Calculated properties

When HfGaAl in Cmmm is calculated with DFT (r2SCAN), the Ga quadrupolar coupling constant CQ (absolute value) is 29.7 MHz and the highest zero-field quadrupole resonance frequency of the Ga nuclei is 16.3 MHz. We ran DFT (r2SCAN) on Rb2BaZn2O4 in C2/m and found that its Ba quadrupolar coupling constant CQ (absolute value) is 119 MHz, its highest zero-field quadrupole resonance frequency of the Ba nuclei is 68.2 MHz, its EFG tensor eigenvalue Vzz for Zn is -12.7 ×10²¹ V/m², its electric field gradient asymmetry η at the zinc nucleus is 0.27, its Zn quadrupolar coupling constant CQ (absolute value) is 37.4 MHz and its highest zero-field quadrupole resonance frequency of the Zn nuclei is 11.1 MHz. We ran DFT (r2SCAN) on ordered Sr₀.₅Ca₀.₅Zn₅ in Pmmm and found that its Ca quadrupolar coupling constant CQ (absolute value) is 0.827 MHz and its highest zero-field quadrupole resonance frequency of the Ca nuclei is 0.175 MHz. When Sr₂RuCu₃Ge₄ in P4̄m2 is calculated with DFT (r2SCAN), the Ru quadrupolar coupling constant CQ (absolute value) is 46.7 MHz and the highest zero-field quadrupole resonance frequency of the Ru nuclei is 14.0 MHz. When C₂H₁₈MgN₂O₁₂S₂ in P1̄ is calculated with r²SCAN+rVV10, the Mg quadrupolar coupling constant CQ (absolute value) is 1.89 MHz, the highest zero-field quadrupole resonance frequency of the Mg nuclei is 0.501 MHz, the EFG tensor eigenvalue Vzz for C is 3.49 ×10²¹ V/m², the electric field gradient asymmetry η at the carbon nucleus is 0.37, the EFG tensor eigenvalue Vzz for S is 1.10 ×10²¹ V/m² and the electric field gradient asymmetry η at the sulfur nucleus is 0.49. When La2AlCrO6 in C2/m is calculated with r²SCAN+U, the Al quadrupolar coupling constant CQ (absolute value) is 0.317 MHz, the highest zero-field quadrupole resonance frequency of the Al nuclei is 0.087 MHz, the EFG tensor eigenvalue Vzz for Cr is -0.23 ×10²¹ V/m², the electric field gradient asymmetry η at the chromium nucleus is 0.40, the Cr quadrupolar coupling constant CQ (absolute value) is 0.839 MHz and the highest zero-field quadrupole resonance frequency of the Cr nuclei is 0.431 MHz. We ran DFT (r2SCAN) on Mn2CoPd in P4/mmm and found that its Co quadrupolar coupling constant CQ (absolute value) is 22.5 MHz, its highest zero-field quadrupole resonance frequency of the Co nuclei is 4.83 MHz, its EFG tensor eigenvalue Vzz for Pd is -3.95 ×10²¹ V/m², its electric field gradient asymmetry η at the palladium nucleus is 0.00, its Pd quadrupolar coupling constant CQ (absolute value) is 63.0 MHz and its highest zero-field quadrupole resonance frequency of the Pd nuclei is 18.9 MHz. When Ba5Mn3O12Cl in P63/m is calculated with r²SCAN+U, the Cl quadrupolar coupling constant CQ (absolute value) is 4.82 MHz and the highest zero-field quadrupole resonance frequency of the Cl nuclei is 2.41 MHz. We ran DFT (r2SCAN) on HgGaAlS4 in I-4 and found that its Al quadrupolar coupling constant CQ (absolute value) is 1.54 MHz, its highest zero-field quadrupole resonance frequency of the Al nuclei is 0.461 MHz, its EFG tensor eigenvalue Vzz for S is -8.66 ×10²¹ V/m², its electric field gradient asymmetry η at the sulfur nucleus is 0.35, its S quadrupolar coupling constant CQ (absolute value) is 14.5 MHz and its highest zero-field quadrupole resonance frequency of the S nuclei is 7.41 MHz. We ran r²SCAN+rVV10 on CaLa₃Bi₂ in P4̄m2 and found that its Bi quadrupolar coupling constant CQ (absolute value) is 56.9 MHz and its highest zero-field quadrupole resonance frequency of the Bi nuclei is 9.02 MHz. We ran r²SCAN+U on CrVAsO₆ in P4₂nm and found that its V quadrupolar coupling constant CQ (absolute value) is 11.9 MHz, its highest zero-field quadrupole resonance frequency of the V nuclei is 2.55 MHz, its EFG tensor eigenvalue Vzz for As is 1.25 ×10²¹ V/m², its electric field gradient asymmetry η at the arsenic nucleus is 0.40, its As quadrupolar coupling constant CQ (absolute value) is 9.39 MHz and its highest zero-field quadrupole resonance frequency of the As nuclei is 4.82 MHz. We ran r²SCAN+rVV10 on CaZn(TeO3)2 in C2/c and found that its Zn quadrupolar coupling constant CQ (absolute value) is 15.9 MHz, its highest zero-field quadrupole resonance frequency of the Zn nuclei is 4.67 MHz, its EFG tensor eigenvalue Vzz for Te is -45.3 ×10²¹ V/m² and its electric field gradient asymmetry η at the tellurium nucleus is 0.19. We ran r²SCAN+rVV10 on Na₂InAlS₄ in I4̄ and found that its Al quadrupolar coupling constant CQ (absolute value) is 5.34 MHz, its highest zero-field quadrupole resonance frequency of the Al nuclei is 1.60 MHz, its EFG tensor eigenvalue Vzz for S is 8.01 ×10²¹ V/m², its electric field gradient asymmetry η at the sulfur nucleus is 0.82, its S quadrupolar coupling constant CQ (absolute value) is 13.4 MHz and its highest zero-field quadrupole resonance frequency of the S nuclei is 7.43 MHz. When CrZr₃Te₈ in R3̄m is calculated with r²SCAN+rVV10, the Zr quadrupolar coupling constant CQ (absolute value) is 17.3 MHz and the highest zero-field quadrupole resonance frequency of the Zr nuclei is 5.16 MHz. We ran DFT (r2SCAN) on La3Ni2Pd2Si4 in Immm and found that its Pd quadrupolar coupling constant CQ (absolute value) is 41.5 MHz and its highest zero-field quadrupole resonance frequency of the Pd nuclei is 12.0 MHz. When BaTaAsO₆ in P312 is calculated with DFT (r2SCAN), the Ta quadrupolar coupling constant CQ (absolute value) is 1139 MHz, the highest zero-field quadrupole resonance frequency of the Ta nuclei is 244 MHz, the EFG tensor eigenvalue Vzz for As is -1.22 ×10²¹ V/m², the electric field gradient asymmetry η at the arsenic nucleus is 0.00, the As quadrupolar coupling constant CQ (absolute value) is 9.19 MHz and the highest zero-field quadrupole resonance frequency of the As nuclei is 4.59 MHz. We ran DFT (r2SCAN) on ZrIrCu2 in I4/mmm and found that its Cu quadrupolar coupling constant CQ (absolute value) is 10.4 MHz and its highest zero-field quadrupole resonance frequency of the Cu nuclei is 5.21 MHz. When lutetium niobate in C2/m is calculated with DFT (r2SCAN), the Nb quadrupolar coupling constant CQ (absolute value) is 25.6 MHz and the highest zero-field quadrupole resonance frequency of the Nb nuclei is 4.26 MHz. When LaScRuGe₂ in I4̄m2 is calculated with DFT (r2SCAN), the Sc quadrupolar coupling constant CQ (absolute value) is 7.35 MHz, the highest zero-field quadrupole resonance frequency of the Sc nuclei is 1.57 MHz, the EFG tensor eigenvalue Vzz for Ru is 0.06 ×10²¹ V/m², the electric field gradient asymmetry η at the ruthenium nucleus is 0.00, the Ru quadrupolar coupling constant CQ (absolute value) is 0.658 MHz and the highest zero-field quadrupole resonance frequency of the Ru nuclei is 0.197 MHz. When vanadium oxytrifluoride in P2₁/c is calculated with r²SCAN+rVV10, the O quadrupolar coupling constant CQ (absolute value) is 1.43 MHz and the highest zero-field quadrupole resonance frequency of the O nuclei is 0.389 MHz. We ran DFT (r2SCAN) on BiIn₂TaO₈ in Cmmm and found that its In quadrupolar coupling constant CQ (absolute value) is 99.2 MHz, its highest zero-field quadrupole resonance frequency of the In nuclei is 16.0 MHz, its EFG tensor eigenvalue Vzz for Ta is 28.7 ×10²¹ V/m², its electric field gradient asymmetry η at the tantalum nucleus is 0.75, its Ta quadrupolar coupling constant CQ (absolute value) is 2202 MHz and its highest zero-field quadrupole resonance frequency of the Ta nuclei is 444 MHz. When Ni₂RuPdAl₄ in R3̄m is calculated with DFT (r2SCAN), the Ru quadrupolar coupling constant CQ (absolute value) is 34.6 MHz, the highest zero-field quadrupole resonance frequency of the Ru nuclei is 10.4 MHz, the EFG tensor eigenvalue Vzz for Pd is 0.61 ×10²¹ V/m², the electric field gradient asymmetry η at the palladium nucleus is 0.00, the Pd quadrupolar coupling constant CQ (absolute value) is 9.77 MHz and the highest zero-field quadrupole resonance frequency of the Pd nuclei is 2.93 MHz. When SrLaZn in I4mm is calculated with DFT (r2SCAN), the La quadrupolar coupling constant CQ (absolute value) is 1.81 MHz, the highest zero-field quadrupole resonance frequency of the La nuclei is 0.387 MHz, the EFG tensor eigenvalue Vzz for Zn is 0.68 ×10²¹ V/m², the electric field gradient asymmetry η at the zinc nucleus is 0.00, the Zn quadrupolar coupling constant CQ (absolute value) is 1.99 MHz and the highest zero-field quadrupole resonance frequency of the Zn nuclei is 0.598 MHz. We ran DFT (r2SCAN) on Pd₂PtAl in I4/mcm and found that its Al quadrupolar coupling constant CQ (absolute value) is 3.80 MHz and its highest zero-field quadrupole resonance frequency of the Al nuclei is 1.14 MHz.